| Formula | Symmetry | Theory | Result |
|---|---|---|---|
| BaMoO8P2 | P-3 | r²SCAN+U | average Bader charge of Ba 1.71 e; average Bader charge of Mo 2.52 e; average Bader charge of P 3.88 e; average Bader charge of O -1.50 e |
| CuRh5Y6 | Cmmm | DFT (r2SCAN) | average Bader charge of Y 1.60 e; average Bader charge of Rh -1.70 e; average Bader charge of Cu -1.10 e |
| K3Ca2RhO6 | C2/m | DFT (r2SCAN) | average Bader charge of K 0.81 e; average Bader charge of Ca 1.55 e; average Bader charge of Rh 1.75 e; average Bader charge of O -1.21 e |
| I7Sb3Se | P3m1 | r²SCAN+rVV10 | average Bader charge of Sb 1.04 e; average Bader charge of Se -0.61 e; average Bader charge of I -0.36 e |
| CH3Cl3Sn | Pnma | r²SCAN+rVV10 | average Bader charge of Sn 1.90 e; average Bader charge of C -0.45 e; average Bader charge of H 0.10 e; average Bader charge of Cl -0.58 e |
| BiIn9Mg2 | P4/mmm | DFT (r2SCAN) | average Bader charge of Mg 1.42 e; average Bader charge of In -0.29 e; average Bader charge of Bi -0.21 e |
| AgBr4Cl | P-1 | r²SCAN+rVV10 | average Bader charge of Ag 0.55 e; average Bader charge of Br -0.08 e; average Bader charge of Cl -0.25 e |
| Ba2PbNpO6 | C2/m | r²SCAN+U | average Bader charge of Ba 1.60 e; average Bader charge of Pb 1.39 e; average Bader charge of Np 2.75 e; average Bader charge of O -1.22 e |
| BaBiF7 | Pa-3 | DFT (r2SCAN) | average Bader charge of Ba 1.79 e; average Bader charge of Bi 3.02 e; average Bader charge of F -0.69 e |
| CaCuO2 | Cmcm | r²SCAN+U | average Bader charge of Ca 1.57 e; average Bader charge of Cu 1.05 e; average Bader charge of O -1.31 e |
| Au2Ba8CuRh | P2/m | DFT (r2SCAN) | average Bader charge of Ba 0.88 e; average Bader charge of Rh -2.06 e; average Bader charge of Cu -1.54 e; average Bader charge of Au -1.74 e |
| C9H7AgN2 | P21 | r²SCAN+rVV10 | average Bader charge of Ag 0.56 e; average Bader charge of C 0.18 e; average Bader charge of N -1.28 e; average Bader charge of H 0.06 e |
| Au2Ga2Mg2Sr | R-3m | DFT (r2SCAN) | average Bader charge of Sr 1.42 e; average Bader charge of Mg 1.55 e; average Bader charge of Au -2.09 e; average Bader charge of Ga -0.17 e |
| PdScSe3Sr | Cmcm | DFT (r2SCAN) | average Bader charge of Sr 1.51 e; average Bader charge of Pd -0.13 e; average Bader charge of Sc 1.78 e; average Bader charge of Se -1.05 e |
| As2Ba2PSn2 | C2/m | r²SCAN+rVV10 | average Bader charge of Ba 1.34 e; average Bader charge of Sn 0.50 e; average Bader charge of As -1.16 e; average Bader charge of P -1.36 e |
| YMg5Ag6 | P2/m | DFT (r2SCAN) | average Bader charge of Y 1.62 e; average Bader charge of Mg 1.53 e; average Bader charge of Ag -1.55 e |
| CsF6HRh | P-1 | DFT (r2SCAN) | average Bader charge of Cs 0.96 e; average Bader charge of Rh 2.01 e; average Bader charge of H 0.74 e; average Bader charge of F -0.62 e |
| CaAgSF | P4/nmm | DFT (r2SCAN) | average Bader charge of Ag 0.30 e; average Bader charge of Ca 1.64 e; average Bader charge of S -1.08 e; average Bader charge of F -0.86 e |
| P3PmZn3 | P63/mmc | DFT (r2SCAN) | average Bader charge of Pm 1.72 e; average Bader charge of Zn 0.66 e; average Bader charge of P -1.24 e |
| C6H9ClN2O6S | P21 | r²SCAN+rVV10 | average Bader charge of C 0.01 e; average Bader charge of H 0.33 e; average Bader charge of O -1.17 e; average Bader charge of N -1.29 e; average Bader charge of S 3.22 e; average Bader charge of Cl 3.33 e |
| AlCuSc3 | Cmcm | DFT (r2SCAN) | average Bader charge of Sc 1.16 e; average Bader charge of Cu -1.47 e; average Bader charge of Al -1.71 e |
| Pb2Se8Zr3 | C2/m | r²SCAN+rVV10 | average Bader charge of Pb 1.06 e; average Bader charge of Zr 2.05 e; average Bader charge of Se -1.03 e |
| V7O13 | P1 | r²SCAN+U | average Bader charge of V 2.14 e; average Bader charge of O -1.15 e |
| CoNiSnZr | F-43m | DFT (r2SCAN) | average Bader charge of Zr 1.45 e; average Bader charge of Co -0.58 e; average Bader charge of Ni -0.71 e; average Bader charge of Sn -0.16 e |
| AgO4SrV | P21/m | DFT (r2SCAN) | average Bader charge of Ag 0.68 e; average Bader charge of Sr 1.66 e; average Bader charge of V 2.22 e; average Bader charge of O -1.14 e |
| Ag3BaZn | P63/mmc | DFT (r2SCAN) | average Bader charge of Ba 1.28 e; average Bader charge of Ag -0.47 e; average Bader charge of Zn 0.13 e |
| O12SrV7 | C2/m | r²SCAN+U | average Bader charge of Sr 1.61 e; average Bader charge of V 1.99 e; average Bader charge of O -1.29 e |
| LaBiSe3 | Pnma | r²SCAN+rVV10 | average Bader charge of La 1.82 e; average Bader charge of Bi 1.20 e; average Bader charge of Se -1.01 e |
| K2AgAsI6 | R3 | r²SCAN+rVV10 | average Bader charge of K 0.85 e; average Bader charge of Ag 0.32 e; average Bader charge of As 0.65 e; average Bader charge of I -0.44 e |
| Al2Ca3Pd7 | R-3m | DFT (r2SCAN) | average Bader charge of Ca 1.39 e; average Bader charge of Pd -1.11 e; average Bader charge of Al 1.79 e |
| N5ScTi4 | Immm | DFT (r2SCAN) | average Bader charge of Sc 1.80 e; average Bader charge of Ti 1.85 e; average Bader charge of N -1.84 e |
| Ni3Pt | Pmmn | DFT (r2SCAN) | average Bader charge of Ni 0.22 e; average Bader charge of Pt -0.67 e |